Calculated properties

Calculations on BiSb in R3m with PET-MAD-S 1.6 (machine-learned potential) yield a volume of the unit cell (hexagonal axes) of 205.9 Å³ and a number of formula units Z of 3.
Calculations on Ca3Zn6Ga5 in Pmmn with r²SCAN yield a unit cell volume (28 atoms) of 516.0 Å³ and a volume per atom of 18.43 Å³.
Calculations on Mg3CoAu2 in P4/mmm with r²SCAN (remark: doubtful: the cells may be in different spin or electronic states, so their differences needn't come from the stated change) yield a cell volume (6 atoms) of 96.09 Å³.
With r²SCAN, we obtain for Pt5SnP in P4/mmm a unit-cell volume (Z = 1) of 111.2 Å³.
Calculations on SiSb4 in P-3m1 with r²SCAN+rVV10 yield a conventional cell volume of 291.5 Å³ and a number of formula units Z of 2.
With LDA, we obtain for Mg2TiCd in P4/mmm (remark: not the ground state; doubtful) a volume of the conventional unit cell (4 atoms) of 75.38 Å³.
Calculations on IrSi2 in P4/mbm with r²SCAN yield a unit cell volume of 450.9 Å³ and a number of formula units Z of 10.
With HSEsol, we obtain for La3As2Sb in P-3m1 a unit cell volume of 182.5 Å³ and a number of formula units Z of 1.
Calculations on ZrTiMo2Si2 in Pmn21 with r²SCAN+SOC yield a conventional cell volume of 192.2 Å³, a number of formula units Z of 2 and a volume per atom of 16.02 Å³.
Calculations on Rb2KTlI4 in P2/m with r²SCAN+rVV10+SOC yield a unit cell volume of 363.6 Å³ and a number of atoms in the cell of 8.
Calculations on Ba2AuP in Fm-3m with PBEsol yield a volume of the conventional unit cell of 462.9 Å³, a number of atoms in the cell of 16 and a volume per atom of 28.93 Å³.
Calculations on BaSmCo2O5 in Pmmm with r²SCAN yield a volume of the unit cell of 115.8 Å³ and a number of atoms in the cell of 9.
Calculations on Mg5CdPt4Au2 in I4/mmm with r²SCAN+SOC yield a unit cell volume of 391.8 Å³ and a number of atoms in the cell of 24.
Calculations on tetragonal ZrO2 with optB88-vdW yield a unit cell volume (6 atoms) of 69.30 Å³ and a volume per atom of 11.55 Å³.
With vdW-DF-C09, we obtain for LuSeCl in F-43m a cell volume (12 atoms) of 286.3 Å³.
Calculations on LiNbO2 in P63/mmc with r²SCAN yield a unit cell volume of 77.84 Å³ and a number of formula units Z of 2.
With PBE, we obtain for Sc2TaNbN4 in P-6m2 a unit cell volume (8 atoms) of 87.15 Å³.
Calculations on tetragonal SrTiO3 in I4/mcm with optB88-vdW yield a cell volume V of 243.2 Å³ and a number of atoms in the cell of 20.
With r²SCAN+rVV10, we obtain for SrPb2Bi in P4/mmm a unit cell volume of 125.1 Å³ and a number of formula units Z of 1.
With GFN1-xTB (tight binding), we obtain for SiGe in I212121 a conventional cell volume of 369.6 Å³ and a number of formula units Z of 8.
Calculations on BeZrIrAl in P-43m with LAK yield a unit-cell volume (16 atoms) of 245.4 Å³.
With PET-OMat-S (machine-learned potential), we obtain for TaPt in Cmcm a cell volume V (8 atoms) of 134.7 Å³.
With r²SCAN, we obtain for K2Zn3S4 in Ibam a cell volume V (36 atoms) of 819.7 Å³.
Calculations on Mg2PdPt in Fm-3m with r²SCAN yield a cell volume of 248.8 Å³, a number of atoms in the cell of 16 and a volume per atom of 15.55 Å³.